Computed values

GGA-PBE gives zircon-type scandium orthophosphate a cell volume of 259.2 Å³, a number of formula units Z of 4 and a volume per atom of 10.80 Å³. r2SCAN meta-GGA gives Fe₂Y₂Ge₂C (C2/m) a volume of the unit cell of 232.4 Å³ and a number of atoms in the cell of 14. rSCAN predicts that SrSbO₃ (C2/m) has a unit-cell volume of 285.2 Å³ and a number of formula units Z of 4. MEAM (force field) gives Pd₂Ti (I4/mmm) a cell volume of 90.68 Å³ and a number of atoms in the cell of 6. r2SCAN meta-GGA predicts that MnAg3In2 (Pm) has a conventional cell volume (Z = 1) of 112.1 Å³. GGA-PBEsol gives GaIn₄Ti₅ (P4/mmm) a volume of the unit cell of 177.5 Å³ and a number of formula units Z of 1. r2SCAN meta-GGA gives α-SnO (P4/nmm) a volume of the unit cell (Z = 2) of 71.84 Å³ and a volume per atom of 17.96 Å³. WC predicts that nickel monoxide (NiO) (R3̄m) has a cell volume (hexagonal axes, 6 atoms) of 52.80 Å³. MACE-MPA-0 (machine-learned potential) gives Al₂In₂N₃As (Cmm2) a cell volume V (16 atoms) of 249.5 Å³. r2SCAN+SOC predicts that MgTa2C (R-3m) has a conventional cell volume (hexagonal axes) of 188.2 Å³ and a number of atoms in the cell of 12. HSE06 hybrid DFT gives SnMgCs₂Cl₆ (Fm3̄m) a unit cell volume of 1219 Å³ and a number of formula units Z of 4. r2SCAN meta-GGA predicts that Mo₅TaN₉ (Cm) has a conventional cell volume (Z = 4) of 664.2 Å³ and a volume per atom of 11.07 Å³.